{"compound": "monoclinic C14H14ClNO5", "space_group": "P2_1, no. 4", "method": "r²SCAN+rVV10", "principal component of the electric field gradient at the nitrogen site [×10²¹ V/m²]": -3.21, "η of the EFG at N": 0.09, "size of the N NMR quadrupolar coupling C_Q [MHz]": 1.58, "highest N NQR frequency [MHz]": 1.23, "principal component of the electric field gradient at the chlorine site [×10²¹ V/m²]": 35.0, "η of the EFG at Cl": 0.08}
{"compound": "orthorhombic Ce2CuMnS5", "space_group": "Cmc2_1, no. 36", "method": "DFT-r2SCAN", "principal component of the electric field gradient at the copper site [×10²¹ V/m²]": 3.09, "η of the EFG at Cu": 0.18, "size of the Cu NMR quadrupolar coupling C_Q [MHz]": 16.4, "highest Cu NQR frequency [MHz]": 8.26, "principal component of the electric field gradient at the manganese site [×10²¹ V/m²]": -2.70, "η of the EFG at Mn": 0.27}
{"compound": "tetragonal Sc3Ir5Si2", "space_group": "P4/mbm, no. 127", "method": "DFT-r2SCAN", "principal component of the electric field gradient at the silicon site [×10²¹ V/m²]": -1.51}
{"compound": "monoclinic C11H16N2O4S", "space_group": "P2_1, no. 4", "method": "r²SCAN+rVV10", "principal component of the electric field gradient at the sulfur site [×10²¹ V/m²]": -26.8, "η of the EFG at S": 0.62, "size of the S NMR quadrupolar coupling C_Q [MHz]": 45.0, "highest S NQR frequency [MHz]": 23.9}
{"compound": "tetragonal MgHf2Ir3", "space_group": "P4/mmm, no. 123", "method": "DFT-r2SCAN", "principal component of the electric field gradient at the magnesium site [×10²¹ V/m²]": -0.28, "η of the EFG at Mg": 0.00, "size of the Mg NMR quadrupolar coupling C_Q [MHz]": 1.36, "highest Mg NQR frequency [MHz]": 0.408, "principal component of the electric field gradient at the hafnium site [×10²¹ V/m²]": 1.09, "η of the EFG at Hf": 0.00}
{"compound": "tetragonal Sr2Pd4Ga3Ge", "space_group": "P-4m2, no. 115", "method": "DFT-r2SCAN", "principal component of the electric field gradient at the strontium site [×10²¹ V/m²]": 0.50, "η of the EFG at Sr": 0.97, "size of the Sr NMR quadrupolar coupling C_Q [MHz]": 3.67, "highest Sr NQR frequency [MHz]": 0.562, "principal component of the electric field gradient at the germanium site [×10²¹ V/m²]": -6.09, "η of the EFG at Ge": 0.00}
{"compound": "monoclinic Ca8Ag2In", "space_group": "Cm, no. 8", "method": "DFT-r2SCAN", "principal component of the electric field gradient at the indium site [×10²¹ V/m²]": -7.90, "η of the EFG at In": 0.49, "size of the In NMR quadrupolar coupling C_Q [MHz]": 147, "highest In NQR frequency [MHz]": 24.1}
{"compound": "Ag2Co2GeO6", "space_group": "C2/m", "method": "r²SCAN+U", "principal component of the electric field gradient at the germanium site [×10²¹ V/m²]": 3.94, "η of the EFG at Ge": 0.39, "size of the Ge NMR quadrupolar coupling C_Q [MHz]": 18.7, "highest Ge NQR frequency [MHz]": 3.07}
{"compound": "C16H14N4NiO6S4", "space_group": "P-1", "method": "r²SCAN+rVV10", "principal component of the electric field gradient at the nickel site [×10²¹ V/m²]": -12.9, "η of the EFG at Ni": 0.07, "size of the Ni NMR quadrupolar coupling C_Q [MHz]": 50.5, "highest Ni NQR frequency [MHz]": 25.3}
{"compound": "CsAcTe4", "space_group": "P4/nbm", "method": "r²SCAN+rVV10", "principal component of the electric field gradient at the tellurium site [×10²¹ V/m²]": 76.0, "η of the EFG at Te": 0.09}
{"compound": "orthorhombic ordered Rb0.25Na0.5Li0.25H", "space_group": "Cmcm, no. 63", "method": "DFT-r2SCAN", "principal component of the electric field gradient at the rubidium site [×10²¹ V/m²]": 4.36, "η of the EFG at Rb": 0.27, "size of the Rb NMR quadrupolar coupling C_Q [MHz]": 14.1, "highest Rb NQR frequency [MHz]": 7.11, "principal component of the electric field gradient at the sodium site [×10²¹ V/m²]": 0.045, "η of the EFG at Na": 0.51}
{"compound": "tetragonal MgHf2Cu2", "space_group": "P4/mbm, no. 127", "method": "DFT-r2SCAN", "principal component of the electric field gradient at the magnesium site [×10²¹ V/m²]": 1.23, "η of the EFG at Mg": 0.00, "size of the Mg NMR quadrupolar coupling C_Q [MHz]": 5.91, "highest Mg NQR frequency [MHz]": 1.77, "principal component of the electric field gradient at the hafnium site [×10²¹ V/m²]": 16.5, "η of the EFG at Hf": 0.32}
{"compound": "tetragonal Ag2ZnSiTe4", "space_group": "I-42m, no. 121", "method": "r²SCAN+rVV10", "principal component of the electric field gradient at the silver site [×10²¹ V/m²]": -4.15, "η of the EFG at Ag": 0.00, "principal component of the electric field gradient at the zinc site [×10²¹ V/m²]": 2.03, "η of the EFG at Zn": 0.00, "size of the Zn NMR quadrupolar coupling C_Q [MHz]": 6.00, "highest Zn NQR frequency [MHz]": 1.80}
{"compound": "monoclinic Rb2Li2RhO4", "space_group": "C2/m, no. 12", "method": "DFT-r2SCAN", "principal component of the electric field gradient at the rubidium site [×10²¹ V/m²]": -8.29, "η of the EFG at Rb": 0.16, "size of the Rb NMR quadrupolar coupling C_Q [MHz]": 26.8, "highest Rb NQR frequency [MHz]": 13.4, "principal component of the electric field gradient at the lithium site [×10²¹ V/m²]": -0.23, "η of the EFG at Li": 0.34}
{"compound": "Mg6Ag10Ga", "space_group": "P-31m", "method": "DFT-r2SCAN", "principal component of the electric field gradient at the magnesium site [×10²¹ V/m²]": 0.66, "η of the EFG at Mg": 0.05, "size of the Mg NMR quadrupolar coupling C_Q [MHz]": 3.16, "highest Mg NQR frequency [MHz]": 0.946, "principal component of the electric field gradient at the gallium site [×10²¹ V/m²]": 4.38, "η of the EFG at Ga": 0.00}
{"compound": "triclinic C11H19Cl2NO3RuS2", "space_group": "P-1, no. 2", "method": "r²SCAN+rVV10", "principal component of the electric field gradient at the nitrogen site [×10²¹ V/m²]": -5.66, "η of the EFG at N": 0.15, "size of the N NMR quadrupolar coupling C_Q [MHz]": 2.80, "highest N NQR frequency [MHz]": 2.21, "principal component of the electric field gradient at the ruthenium site [×10²¹ V/m²]": 6.42, "η of the EFG at Ru": 0.92}
{"compound": "Ni2CoMn3(PO4)6", "space_group": "P1", "method": "r²SCAN+U", "principal component of the electric field gradient at the cobalt site [×10²¹ V/m²]": 17.9, "η of the EFG at Co": 0.95, "size of the Co NMR quadrupolar coupling C_Q [MHz]": 182, "highest Co NQR frequency [MHz]": 35.1}
{"compound": "cubic Hf3Ni", "space_group": "Pm-3n, no. 223", "method": "DFT-r2SCAN", "principal component of the electric field gradient at the hafnium site [×10²¹ V/m²]": 37.7, "η of the EFG at Hf": 0.00, "size of the Hf NMR quadrupolar coupling C_Q [MHz]": 3071, "highest Hf NQR frequency [MHz]": 658, "principal component of the electric field gradient at the nickel site [×10²¹ V/m²]": 0.00}
{"compound": "cubic Y4Ir7Ge6", "space_group": "Im-3m, no. 229", "method": "DFT-r2SCAN", "principal component of the electric field gradient at the yttrium site [×10²¹ V/m²]": 14.9, "η of the EFG at Y": 0.00, "principal component of the electric field gradient at the germanium site [×10²¹ V/m²]": 1.26, "η of the EFG at Ge": 0.00, "size of the Ge NMR quadrupolar coupling C_Q [MHz]": 5.97, "highest Ge NQR frequency [MHz]": 0.996}
{"compound": "tetragonal Hf8In", "space_group": "I4/mmm, no. 139", "method": "DFT-r2SCAN", "principal component of the electric field gradient at the indium site [×10²¹ V/m²]": -3.32, "η of the EFG at In": 0.00, "size of the In NMR quadrupolar coupling C_Q [MHz]": 61.9, "highest In NQR frequency [MHz]": 10.3}
{"compound": "trigonal RbAgPtCl6", "space_group": "P312, no. 149", "method": "r²SCAN+rVV10", "principal component of the electric field gradient at the chlorine site [×10²¹ V/m²]": 26.8, "η of the EFG at Cl": 0.25, "size of the Cl NMR quadrupolar coupling C_Q [MHz]": 52.9, "highest Cl NQR frequency [MHz]": 26.7}
{"compound": "tetragonal Ti3Co2Pd", "space_group": "P4/mmm, no. 123", "method": "DFT-r2SCAN", "principal component of the electric field gradient at the cobalt site [×10²¹ V/m²]": 0.63, "η of the EFG at Co": 0.00, "size of the Co NMR quadrupolar coupling C_Q [MHz]": 6.45, "highest Co NQR frequency [MHz]": 1.38, "principal component of the electric field gradient at the palladium site [×10²¹ V/m²]": -1.78, "η of the EFG at Pd": 0.00}
{"compound": "monoclinic ordered RbSr0.5Ca0.5Cl3", "space_group": "P2_1/c, no. 14", "method": "r²SCAN+rVV10", "principal component of the electric field gradient at the rubidium site [×10²¹ V/m²]": -1.65, "η of the EFG at Rb": 0.09, "size of the Rb NMR quadrupolar coupling C_Q [MHz]": 5.33, "highest Rb NQR frequency [MHz]": 2.67, "principal component of the electric field gradient at the strontium site [×10²¹ V/m²]": 0.54, "η of the EFG at Sr": 0.66}
{"compound": "soluble anhydrite (calcium sulphate)", "space_group": "P6_422, no. 181", "method": "DFT-r2SCAN", "principal component of the electric field gradient at the calcium site [×10²¹ V/m²]": -2.80, "η of the EFG at Ca": 0.01, "size of the Ca NMR quadrupolar coupling C_Q [MHz]": 2.76, "highest Ca NQR frequency [MHz]": 0.591, "principal component of the electric field gradient at the sulfur site [×10²¹ V/m²]": 0.26, "η of the EFG at S": 0.78}
{"compound": "monoclinic CsU(PO4)2", "space_group": "C2/m, no. 12", "method": "r²SCAN+U", "principal component of the electric field gradient at the cesium site [×10²¹ V/m²]": 3.68, "η of the EFG at Cs": 0.78, "size of the Cs NMR quadrupolar coupling C_Q [MHz]": 0.306, "highest Cs NQR frequency [MHz]": 0.061, "principal component of the electric field gradient at the phosphorus site [×10²¹ V/m²]": -5.28, "η of the EFG at P": 0.10}
{"compound": "Mg6Pt2Ag", "space_group": "P-3m1", "method": "DFT-r2SCAN", "principal component of the electric field gradient at the silver site [×10²¹ V/m²]": 1.34, "η of the EFG at Ag": 0.00}
{"compound": "tetragonal Mn2FeZnC", "space_group": "P4/mmm, no. 123", "method": "DFT-r2SCAN", "principal component of the electric field gradient at the zinc site [×10²¹ V/m²]": -0.52, "η of the EFG at Zn": 0.72, "size of the Zn NMR quadrupolar coupling C_Q [MHz]": 1.52, "highest Zn NQR frequency [MHz]": 0.421, "principal component of the electric field gradient at the carbon site [×10²¹ V/m²]": -0.70, "η of the EFG at C": 0.49}
{"compound": "NbCuSi", "space_group": "Pnma", "method": "DFT-r2SCAN", "principal component of the electric field gradient at the niobium site [×10²¹ V/m²]": 3.13, "η of the EFG at Nb": 0.64, "size of the Nb NMR quadrupolar coupling C_Q [MHz]": 24.2, "highest Nb NQR frequency [MHz]": 3.90, "principal component of the electric field gradient at the copper site [×10²¹ V/m²]": 0.78, "η of the EFG at Cu": 0.88}
{"compound": "orthorhombic Zn(NH3)CO3", "space_group": "Pna2_1, no. 33", "method": "r²SCAN+rVV10", "principal component of the electric field gradient at the zinc site [×10²¹ V/m²]": 4.22, "η of the EFG at Zn": 0.84, "size of the Zn NMR quadrupolar coupling C_Q [MHz]": 12.4, "highest Zn NQR frequency [MHz]": 3.38, "principal component of the electric field gradient at the carbon site [×10²¹ V/m²]": 2.92, "η of the EFG at C": 0.11}
{"compound": "hexagonal ScAuIn", "space_group": "P6_3/mmc, no. 194", "method": "DFT-r2SCAN", "principal component of the electric field gradient at the scandium site [×10²¹ V/m²]": 1.03, "η of the EFG at Sc": 0.00, "size of the Sc NMR quadrupolar coupling C_Q [MHz]": 5.46, "highest Sc NQR frequency [MHz]": 1.17, "principal component of the electric field gradient at the indium site [×10²¹ V/m²]": 3.57, "η of the EFG at In": 0.00}
{"compound": "rhombohedral BaPdPtAl", "space_group": "R3m, no. 160", "method": "DFT-r2SCAN", "principal component of the electric field gradient at the barium site [×10²¹ V/m²]": -16.6, "η of the EFG at Ba": 0.00, "size of the Ba NMR quadrupolar coupling C_Q [MHz]": 94.5, "highest Ba NQR frequency [MHz]": 47.3, "principal component of the electric field gradient at the palladium site [×10²¹ V/m²]": 6.98, "η of the EFG at Pd": 0.00}